DFT results

- F6 Mo1 V1 (R3): r2SCAN+U average volume per atom 13 Å3/atom
- Gd1 Hg1 Na1 O3 (P21/m): DFT-r2SCAN formation enthalpy -2.1 eV atom⁻¹